Simulation summary

compound & symmetry & system & functional & remark & result \\
\hline
LaPt2(111) deposited on BaSe(100) & - & - & r2SCAN+rVV10 & - & minimum interfacial distance 2.52 Å; interface dipole 1.57 eV \\
Ag2SeO4 & I-42m & - & r2SCAN meta-GGA & - & energy above the ground-state hull 29 meV atom⁻¹; atomisation energy per atom 3.31 eV/atom; volumetric mass density 5.34 g cm⁻³ \\
BaMoSbO6 & P312 & neutral native Sb interstitial, 27-atom host supercell & rVV10 & - & DOS near E_F (about ±0.4 eV) 0.233 states/eV per atom \\
Hg2BrCl & I4mm & - & r2SCAN+rVV10 & - & m*_DOS (electrons) 0.92 m_0; conduction band effective density of states N_c at room temperature 2.2e+19 cm⁻³; energy separation to the next conduction band 4.03 eV; hole effective mass m_h* 1.0 m_0; valence band DOS mass 3.9 m_0; VB effective density of states at room temperature 1.9e+20 cm⁻³ \\
AgCuAs2O6 & C2/c & - & r2SCAN meta-GGA & - & effective electron mass at 25° to the ab-plane normal 0.53 m_0; conduction-band effective mass along b 0.68 m_0; effective mass m_n* for electrons 3° away from [10−1] 1.1 m_0 \\
FeNiB2 & I41md & - & r2SCAN meta-GGA & - & magnetic moment per atom 0.00 μ_B/atom \\
K3TcC4N4O2 & P-1 & neutral missing K atom (6-fold site), 28-atom host supercell & DFT (PBEsol) & doubtful & cell spin magnetic moment 0.110 μB; largest local spin magnetic moment μ_spin 0.252 μB \\
KMn8O16 & P-1 & - & r2SCAN+U & - & average QTAIM charge of K 0.90 e; average QTAIM charge of Mn 2.00 e; average QTAIM charge of O -1.06 e \\